Computed values

With r2SCAN, from the Fermi surface, we obtain for Cu15Al4Sn (P4/mmm, No. 123) a mean plasma energy ħω_p of 7.52 eV.
Calculations on Mg2InSbN4 (Pmn21) (at 300 K) with r2SCAN yield a median free path of the heat carriers of 290 nm, a median vg (heat carriers) of 3.3 km s⁻¹ and a median relaxation time of heat-carrying phonons of 82 ps.
With r2SCAN+rVV10, we obtain for Cs2PuSe3 (C2/c, No. 15) an average Cs Bader charge of 0.80 e, an average Pu Bader charge of 1.75 e and an average Se Bader charge of -1.12 e.
Calculations on Mo2Cr3Fe (R-3m, No. 166) (at p = 12 GPa) with HSE06 (remark: without LO-TO splitting) yield a highest-frequency Γ mode without LO–TO splitting of 388 1/cm.
With HSE06, we obtain for the (100) surface of Cu2HfS3 (P21/m) (18.1 Å film) a surface ionisation energy of 5.53 eV.
With r2SCAN, we obtain for the (110) surface of Cu7Ag (Cmmm, No. 65) (terminated by half a layer of Ag over Cu) an Ag surface-atom displacement along the outward normal, referenced to the slab center of 0.04 Å.
Calculations on the O_i defect in cassiterite (tin(IV) oxide) with DD-RSH-CAM yield a (2+/+) CTL above the VBM of 1.42 eV, a (2+/+) CTL below the CBM of 2.71 eV, a (+/0) CTL above the VBM of 1.48 eV and a (+/0) CTL below the CBM of 2.65 eV.
Calculations on Sc3Ru2IrAl3 (P-62m, No. 189) with r2SCAN yield a modulus of rigidity of 31.5 GPa, a Young's modulus of 87.9 GPa, a Poisson ratio of 0.39, a calculated density of 6.65 g/cc, an incompressibility K of 137 GPa and a universal anisotropy factor AU of 1.2.
With PBEsol, we obtain for V2CSi (Pmn2_1, No. 31) (cell parameters taken from Mo2CSi) a room-temperature resistivity of 43.4 uOhm cm.
Calculations on TmNi2P2 (I4/mmm) with r2SCAN yield a shortest Ni–P distance of 2.25 Å and a shortest Tm–P distance of 2.94 Å.
Calculations on Sr8P5Te (I-4, No. 82) with r2SCAN+rVV10 yield a lightness (L*) of 57, a CIELAB a* (+ red, − green) of 0.00, a b* of -15 and a chroma (C*ab) of 15.
Calculations on Mg14NiBi (P-6m2, No. 187) with r2SCAN (remark: metallic, and in good metals electrons carry most of the heat) yield a B/G ratio of 2.40, a speed of sound (longitudinal) of 4.85 km s⁻¹, a S-wave velocity VS of 2.51 km s⁻¹, a mean sound velocity vm of 2.81 km s⁻¹, a TD of 301 K and a minimal lattice thermal conductivity (k_min) of 0.71 W m-1 K-1.
Calculations on Ti2Co3Ni3 (Pmmm, No. 47) with r2SCAN (remark: metallic, and in good metals electrons carry most of the heat) yield a B/G ratio of 1.82, a speed of sound (longitudinal) of 6.52 km s⁻¹, a S-wave velocity VS of 3.67 km s⁻¹, a mean sound velocity vm of 4.08 km s⁻¹, a TD of 540 K and a minimal lattice thermal conductivity (k_min) of 1.5 W m-1 K-1.
With r2SCAN, we obtain for AcAgOSe (P4/nmm, No. 129) ((110)-plane biaxial strain: +1.5%) a low-frequency dielectric constant of 21.2.
With GAM, we obtain for In4AlAs3Sb2 (Cm, No. 8) (remark: doubtful: it includes the strain energy of another functional's geometry) a formation energy of 0.03 eV atom⁻¹.
Calculations on Na5VO4F2 (Amm2) with r2SCAN yield an effective mass of electrons of 5.20 m₀.
With r2SCAN+U+rVV10, we obtain for RbZnCrCl6 (P312) an effective mass of conduction electrons within the a–b plane of 14 m₀ and an electron mass parallel to the c-axis of 14 m₀.
Calculations on FeTaO4 (Pnc2) with r2SCAN+U yield a modulus of rigidity of 87.2 GPa, a Young's modulus of 229 GPa, a Poisson ratio of 0.32, a calculated density of 7.61 g/cc, an incompressibility K of 206 GPa and a universal anisotropy factor AU of 0.17.
With r2SCAN, we obtain for Pd4Ag4Au5 (I4/m, No. 87) a density of states at the Fermi energy including spin-orbit interaction of 0.30 per eV per atom.
Calculations on the Tl_Ga defect in chalcopyrite CGSe (25% Tl doping) with HSE06 yield a calculated widest gap in the density of states around EF of 0.825 eV and a calculated occupied-unoccupied gap of 0.825 eV. Experiment gives undoped CuGaSe2 (chalcopyrite, I-42d) a band gap of 1.67 eV (direct).
With PBEsol, we obtain for MoW6Al (C2/m) a density of states within about 0.4 eV of the Fermi energy of 0.572 states/eV per atom.
Calculations on Ti4CN3 (R-3m, No. 166) with r2SCAN yield a real part ε1 of the complex permittivity for 633 nm light of -2.4 and an optical dielectric constant (imaginary part, 633 nm) of 3.7.
With MACE-MPA-0 (machine-learned potential), we obtain for WAl (P6_3/mmc, No. 194) a volume of 15.7 Å3/atom.
Calculations on Bi2Cu2ScO4Se2 (I4/mmm, No. 139) with r2SCAN+rVV10 yield a 450 nm reflectance of 26 %, a 550 nm reflectance of 24 %, a 633 nm reflectance of 19 % and a 650 nm reflectance of 20 %.
Calculations on barium neodymium niobate (Fm-3m, No. 225) with r2SCAN yield a shortest Nb–O distance of 1.99 Å, a shortest Nd–O distance of 2.32 Å and a shortest Ba–O distance of 3.06 Å.
With r2SCAN, we obtain for YCoGe (Pnma) a net spin moment of 0.00 μB/atom.
With r2SCAN, we obtain for ScZrAs2 (I4_1/amd, No. 141) a ρλ figure of merit along the worst transport axis of 23.8 ×10⁻¹⁶ Ω m².
Calculations on Li2SrIrF8 (P-1, No. 2) with r2SCAN yield an energy above the convex hull of 76 meV per atom, a cohesive energy (E_coh) of 4.38 eV atom⁻¹, a calculated density of 4.53 g/cc and a ΔHf (incl. SOC) of -2.798 eV atom⁻¹.
Calculations on KCuGeS3 (C2/c, No. 15) with r2SCAN yield a K0 of 36 GPa.
With r2SCAN+U+rVV10 shifted to the HSE06 gap, we obtain for MnI2·2H2O (C2/m, No. 12) a static index of refraction (electronic only) of 1.87, an electronic part of the relative permittivity (εel) of 3.50, a real part of the complex refractive index at 589 nm of 1.92, an optical birefringence (λ → ∞) of 0.156, a birefringence value (Δn) at λ = 589 nm of 0.176 and an Abbe number of 25.
Calculations on CsRb2YI6 (R3, No. 146) with r2SCAN+rVV10 yield a formation energy of -1.67 eV atom⁻¹.
With r2SCAN+rVV10, we obtain for Ba8As4Br3Cl (R-3m) an energy above the convex hull of 2 meV per atom, a cohesive energy (E_coh) of 4.16 eV atom⁻¹ and a calculated density of 4.62 g/cc.